Calculations on Cl12 Np2 Rb5 (P-1) with r2SCAN+U yield an energy above hull (E<sub>hull</sub>) of 66 meV/atom, an electronic density of states at the Fermi level N(E<sub>F</sub>) of 0.45 per eV per atom, a bare Sommerfeld coefficient of 19.9 mJ/(mol K²), a calculated density of 3.53 g/cm3 and a N(E<sub>F</sub>) with SOC of 0.49 per eV per atom.
With r2SCAN, harmonic, at constant volume, we obtain for NdZrIr (Pnma) a r²SCAN-calculated harmonic lattice heat capacity C<sub>v</sub> at 298 K of 72.6 J/(mol K).
Calculations on Ac2 Bi1 Ir1 O8 (P-1) with r2SCAN yield an isochoric heat capacity C<sub>V</sub> at T = 50 K of 55 J/(mol K), an isochoric heat capacity C<sub>V</sub> at T = 100 K of 113 J/(mol K), an isochoric heat capacity C<sub>V</sub> at T = 200 K of 197 J/(mol K), an isochoric heat capacity C<sub>V</sub> at T = 298 K of 240 J/(mol K), an isochoric heat capacity C<sub>V</sub> at T = 600 K of 282 J/(mol K) and an isochoric heat capacity C<sub>V</sub> at T = 1000 K of 293 J/(mol K).
With PET-OMAD-S (machine-learned potential), we obtain for Cu4 La1 Si4 Sr1 (Cmmm) an average linear thermal expansion coefficient at 300 K of 12.59 10⁻⁶/K, a thermodynamic Grüneisen parameter γ<sub>th</sub> at 300 K of 1.588, a C<sub>p</sub> at 300 K of 234.1 J/(mol K) and an entropy at 298.15 K of 308.4 J/(mol K).
Calculations on ordered CaS<sub>0.5</sub>Te<sub>0.5</sub> (R-3m) with PET-OMAD-S (machine-learned potential) yield a lowest optical-branch frequency at the BZ center (negative for an imaginary mode) of 128.1 cm^-1, an average linear thermal expansion coefficient at 300 K of 15.25 10⁻⁶/K, a linear thermal expansion coefficient perpendicular to the c axis at 300 K of 14.78 10⁻⁶/K, a linear thermal expansion coefficient parallel to the c axis at 300 K of 16.20 10⁻⁶/K, a thermodynamic Grüneisen parameter γ<sub>th</sub> at 300 K of 1.503 and a C<sub>p</sub> at 300 K of 48.32 J/(mol K).
With r2SCAN, we obtain for Ag1 Ga4 Mg1 (F-43m) an energy above hull (E<sub>hull</sub>) of 186 meV/atom, a cohesive energy E<sub>c</sub> of 2.55 eV per atom, an electronic density of states at the Fermi level N(E<sub>F</sub>) of 0.33 per eV per atom, a bare Sommerfeld coefficient of 4.68 mJ/(mol K²) and a calculated density of 6.17 g/cm3.
Calculations on Ir2 Rh1 (I4/mmm) with PBEsol+DMFT yield a Sommerfeld coefficient γ of 7.428 mJ/(mol K²).
Calculations on Ba1 O10 Sc2 Si3 (P2<sub>1</sub>/m) with r2SCAN yield a phonon contribution to the entropy (T = 50 K) of 16 J/(mol K), a phonon contribution to the entropy (T = 100 K) of 61 J/(mol K), a phonon contribution to the entropy (T = 200 K) of 166 J/(mol K), a phonon contribution to the entropy (T = 298 K) of 261 J/(mol K), a phonon contribution to the entropy (T = 600 K) of 482 J/(mol K) and a phonon contribution to the entropy (T = 1000 K) of 669 J/(mol K).
With r2SCAN, we obtain for CsCl-type ErZn an isochoric heat capacity C<sub>V</sub> at T = 50 K of 26.4 J/(mol K), an isochoric heat capacity C<sub>V</sub> at T = 100 K of 41.6 J/(mol K), an isochoric heat capacity C<sub>V</sub> at T = 200 K of 47.6 J/(mol K), an isochoric heat capacity C<sub>V</sub> at T = 298 K of 48.8 J/(mol K), an isochoric heat capacity C<sub>V</sub> at T = 600 K of 49.6 J/(mol K) and an isochoric heat capacity C<sub>V</sub> at T = 1000 K of 49.8 J/(mol K).
With r2SCAN, we obtain for As1 Ni1 Pd5 (P4/mmm) an energy above hull (E<sub>hull</sub>) of 41 meV/atom, a cohesive energy E<sub>c</sub> of 4.20 eV per atom, an electronic density of states at the Fermi level N(E<sub>F</sub>) of 0.37 per eV per atom, a bare Sommerfeld coefficient of 6.09 mJ/(mol K²) and a calculated density of 10.37 g/cm3.
Calculations on As1 Er1 Te1 (Pnma) with r2SCAN yield an isochoric heat capacity C<sub>V</sub> at T = 50 K of 31.8 J/(mol K), an isochoric heat capacity C<sub>V</sub> at T = 100 K of 57.6 J/(mol K), an isochoric heat capacity C<sub>V</sub> at T = 200 K of 69.9 J/(mol K), an isochoric heat capacity C<sub>V</sub> at T = 298 K of 72.6 J/(mol K), an isochoric heat capacity C<sub>V</sub> at T = 600 K of 74.1 J/(mol K) and an isochoric heat capacity C<sub>V</sub> at T = 1000 K of 74.7 J/(mol K).
Calculations on Hf1 Pt1 Y1 (P4/nmm) with r2SCAN yield an energy above hull (E<sub>hull</sub>) of 36 meV/atom, a cohesive energy E<sub>c</sub> of 6.33 eV per atom, an electronic density of states at the Fermi level N(E<sub>F</sub>) of 0.95 per eV per atom, a bare Sommerfeld coefficient of 6.72 mJ/(mol K²), a calculated density of 10.76 g/cm3 and a heat of formation with spin-orbit effects included of -0.947 eV per atom.
In experiments on Ga1 Mn3 (tetragonal DO22, I4/mmm), the Sommerfeld coefficient is 19 mJ/(mol K²) (polycrystal, fit below 5 K, low-temperature specific heat). With PBEsol+DMFT, we obtain for Ga1 Mn3 (P6<sub>3</sub>/mmc) (remark: not the ground state) a Sommerfeld coefficient γ of 82.16 mJ/(mol K²).
Calculations on the (110) surface of Heusler HfPd2Al (Fm-3m) (4.5 Å film) with PBEsol+DMFT yield a Sommerfeld coefficient γ of 8.968 mJ/(mol K²).
Calculations on Ga1 Ni5 Si1 (P4/mmm) with PBEsol+DMFT yield a Sommerfeld coefficient γ of 13.937 mJ/(mol K²).
Calculations on Al4 Au3 Cu4 (I4/mmm) with r2SCAN yield an energy above hull (E<sub>hull</sub>) of 44 meV/atom, a cohesive energy E<sub>c</sub> of 3.92 eV per atom, an electronic density of states at the Fermi level N(E<sub>F</sub>) of 0.22 per eV per atom, a bare Sommerfeld coefficient of 5.6 mJ/(mol K²), a calculated density of 10.18 g/cm3 and a heat of formation with spin-orbit effects included of -0.282 eV per atom.
Measurements on CoS2 (Pa-3) find a Sommerfeld coefficient of 21.6 mJ/(mol K²) (single crystal). Measurements on CoS2 (cattierite, Pa-3) find a density of 4.8 g/cm³. Calculations on marcasite CoS<sub>2</sub> with r2SCAN yield an energy above hull (E<sub>hull</sub>) of 0.0 meV/atom, a cohesive energy E<sub>c</sub> of 4.00 eV per atom, an electronic density of states at the Fermi level N(E<sub>F</sub>) of 0.33 per eV per atom, a bare Sommerfeld coefficient of 2.31 mJ/(mol K²) and a calculated density of 4.73 g/cm3.
Calculations on Ce2 Ir1 Rh1 (P2<sub>1</sub>/m) with r2SCAN yield an energy above hull (E<sub>hull</sub>) of 0.0 meV/atom, a cohesive energy E<sub>c</sub> of 5.97 eV per atom, an electronic density of states at the Fermi level N(E<sub>F</sub>) of 1.22 per eV per atom, a bare Sommerfeld coefficient of 11.52 mJ/(mol K²), a calculated density of 11.01 g/cm3 and a heat of formation with spin-orbit effects included of -0.832 eV per atom.
Calculations on Mg2 S3 Sr1 (P-3m1) with r2SCAN yield a lowest optical-branch frequency at the BZ center (negative for an imaginary mode) of 105.9 cm^-1, an average linear thermal expansion coefficient at 300 K of 15.63 10⁻⁶/K, a linear thermal expansion coefficient perpendicular to the c axis at 300 K of 16.26 10⁻⁶/K, a linear thermal expansion coefficient parallel to the c axis at 300 K of 14.37 10⁻⁶/K, a thermodynamic Grüneisen parameter γ<sub>th</sub> at 300 K of 1.735 and a C<sub>p</sub> at 300 K of 141.30 J/(mol K).
With ab initio molecular dynamics (r2SCAN, at a learned potential's melting point), we obtain for Al2 Bi6 Ca5 (Pbam) an AIMD enthalpy change on melting of 217 kJ/mol, a ΔV<sub>fus</sub>/V<sub>solid</sub> of 5.2 %, a solid-phase volume V<sub>s</sub> at the calculated T<sub>m</sub> (AIMD) of 33.31 A^3/atom, an AIMD liquid density at the calculated melting point of 5.50 g/cm3 and a N(E<sub>F</sub>) of the liquid at the calculated T<sub>m</sub> (AIMD) of 0.28 per eV and atom.
Calculations on N5 Pr1 W1 Zn3 (P2<sub>1</sub>) with PET-OMat, harmonic, at constant volume, on a structure that the potential relaxed and DFT didn't yield a harmonic phonon heat capacity at 298 K calculated with a machine-learned potential of 198 J/(mol K).
With r2SCAN+U, we obtain for Ca2HfVO6 (P21/c) a phonon contribution to the entropy (T = 50 K) of 9 J/(mol K), a phonon contribution to the entropy (T = 100 K) of 44 J/(mol K), a phonon contribution to the entropy (T = 200 K) of 126 J/(mol K), a phonon contribution to the entropy (T = 298 K) of 198 J/(mol K), a phonon contribution to the entropy (T = 600 K) of 350 J/(mol K) and a phonon contribution to the entropy (T = 1000 K) of 473 J/(mol K).
With r2SCAN+U, we obtain for H1 Mn1 Ni1 O3 (Cmc2<sub>1</sub>) an isochoric heat capacity C<sub>V</sub> at T = 50 K of 8.4 J/(mol K), an isochoric heat capacity C<sub>V</sub> at T = 100 K of 33.0 J/(mol K), an isochoric heat capacity C<sub>V</sub> at T = 200 K of 74.4 J/(mol K), an isochoric heat capacity C<sub>V</sub> at T = 298 K of 97.8 J/(mol K), an isochoric heat capacity C<sub>V</sub> at T = 600 K of 125.4 J/(mol K) and an isochoric heat capacity C<sub>V</sub> at T = 1000 K of 136.8 J/(mol K).
Calculations on Mn4 Nb5 V1 (P4/mmm) with r2SCAN yield an energy above hull (E<sub>hull</sub>) of 88 meV/atom, a cohesive energy E<sub>c</sub> of 4.95 eV per atom, an electronic density of states at the Fermi level N(E<sub>F</sub>) of 0.46 per eV per atom, a bare Sommerfeld coefficient of 10.8 mJ/(mol K²) and a calculated density of 8.40 g/cm3.
Calculations on Pd2CuGa (Fm-3m) with r2SCAN yield an energy above hull (E<sub>hull</sub>) of 16 meV/atom, a cohesive energy E<sub>c</sub> of 4.21 eV per atom, an electronic density of states at the Fermi level N(E<sub>F</sub>) of 0.40 per eV per atom, a bare Sommerfeld coefficient of 3.80 mJ/(mol K²) and a calculated density of 10.49 g/cm3.
With r2SCAN+rVV10, we obtain for Al2 Br8 Tl1 (C2/m) an energy above hull (E<sub>hull</sub>) of 55 meV/atom, a cohesive energy E<sub>c</sub> of 3.03 eV per atom, an electronic density of states at the Fermi level N(E<sub>F</sub>) of 0.38 per eV per atom, a bare Sommerfeld coefficient of 9.7 mJ/(mol K²), a calculated density of 4.10 g/cm3 and a heat of formation with spin-orbit effects included of -1.045 eV per atom.
Calculations on In7 Sr11 (Fm-3m) with r2SCAN yield a heat capacity at constant pressure (T = 300 K) of 459 J/(mol K), a heat capacity per unit mass at 300 K of 0.260 kJ/(kg K) and a molar electronic heat capacity C<sub>e</sub> of 7 J/(mol K).
With r2SCAN, harmonic, we obtain for B4 Y1 (P4/mbm) (element: Y) a band-edge frequency ratio f<sub>upper</sub>/f<sub>lower</sub> of the first phononic bandgap calculated with r2SCAN (1 if no gap exists) of 1.31, a r2SCAN zero-point vibrational energy of 105.4 meV/atom, a vibrational entropy S<sub>vib</sub> at 298 K (r2SCAN) of 58.5 J/(mol K), an Y phonon band center from r2SCAN of 160 cm^-1, a mean force constant of Y (r2SCAN) of 145 N/m and a single-axis r.m.s. atomic displacement √⟨u²⟩ of Y at T = 0 K (r2SCAN meta-GGA) of 0.0355 Å.
With r2SCAN, we obtain for LaSc2Pd (P4/mmm) an energy above hull (E<sub>hull</sub>) of 85 meV/atom, a cohesive energy E<sub>c</sub> of 4.43 eV per atom, an electronic density of states at the Fermi level N(E<sub>F</sub>) of 0.53 per eV per atom, a bare Sommerfeld coefficient of 5.00 mJ/(mol K²) and a calculated density of 5.84 g/cm3.
With r2SCAN+rVV10, we obtain for ordered MgTe<sub>0.75</sub>Se<sub>0.25</sub> (P-4m2) a phonon contribution to the entropy (T = 50 K) of 12.2 J/(mol K), a phonon contribution to the entropy (T = 100 K) of 28.8 J/(mol K), a phonon contribution to the entropy (T = 200 K) of 55.0 J/(mol K), a phonon contribution to the entropy (T = 298 K) of 72.8 J/(mol K), a phonon contribution to the entropy (T = 600 K) of 106.4 J/(mol K) and a phonon contribution to the entropy (T = 1000 K) of 131.6 J/(mol K).
Calculations on Au2 Ca2 La1 (Pmmn) with r2SCAN yield an energy above hull (E<sub>hull</sub>) of 64 meV/atom, a cohesive energy E<sub>c</sub> of 3.67 eV per atom, an electronic density of states at the Fermi level N(E<sub>F</sub>) of 0.77 per eV per atom, a bare Sommerfeld coefficient of 9.15 mJ/(mol K²), a calculated density of 6.98 g/cm3 and a heat of formation with spin-orbit effects included of -0.705 eV per atom.
Calculations on Ga3 Ni1 Pt2 Ti3 (P-62m) with PBEsol+DMFT (remark: doubtful: the k-mesh, or the interpolation on it, may be too coarse) yield a Sommerfeld coefficient γ of 17.847 mJ/(mol K²).